Task: estimate the r²SCAN+rVV10 result for C$_{16}$H$_{14}$N$_{2}$O$_{4}$S (P$\bar{1}$, No. 2).
Answer: EFG tensor eigenvalue V$_{zz}$ for S 5.34 ×10²¹ V/m², asymmetry parameter of the electric field gradient at S 0.28, S quadrupolar coupling constant C$_{Q}$ (absolute value) 8.95 MHz and highest-frequency S NQR line 4.54 MHz

Task: estimate the r2SCAN meta-GGA result for Ca$_{4}$Cu$_{3}$Ge (Pmm2, No. 25).
Answer: EFG tensor eigenvalue V$_{zz}$ for Ge 7.68 ×10²¹ V/m², asymmetry parameter of the electric field gradient at Ge 0.39, Ge quadrupolar coupling constant C$_{Q}$ (absolute value) 36.4 MHz and highest-frequency Ge NQR line 5.99 MHz

Q: What does r²SCAN+rVV10 give for C8H8BrN3O2S (P-1)?
A: The EFG tensor eigenvalue V$_{zz}$ for S is 22.1 ×10²¹ V/m², the asymmetry parameter of the electric field gradient at S is 0.37, the S quadrupolar coupling constant C$_{Q}$ (absolute value) is 37.1 MHz, the highest-frequency S NQR line is 18.9 MHz, the EFG tensor eigenvalue V$_{zz}$ for Br is 75.2 ×10²¹ V/m² and the asymmetry parameter of the electric field gradient at Br is 0.07.

Task: estimate the r2SCAN meta-GGA result for MgZr$_{5}$Zn$_{6}$ (Immm, No. 71).
Answer: EFG tensor eigenvalue V$_{zz}$ for Mg -0.51 ×10²¹ V/m², asymmetry parameter of the electric field gradient at Mg 0.37, Mg quadrupolar coupling constant C$_{Q}$ (absolute value) 2.46 MHz and highest-frequency Mg NQR line 0.719 MHz